Calculated properties

Calculations on Zr₂HfN₄ (Cmcm, orthorhombic) with r2SCAN meta-GGA yield a calculated Kane energy of the transition across the least direct gap of 0.00 eV. Calculations on β-K2SO4-type Ba₂SiO₄ (gap: HSE06, wavelength: 589, thickness: 500) with r2SCAN meta-GGA yield a calculated Kane energy of the transition across the least direct gap of 0.33 eV.